DFT (PBEsol) run on Li3Ag2AuAt6 [P31m] finished: unit cell volume = 427.1 Å³, number of atoms in the cell = 12, volume per atom = 35.59 Å³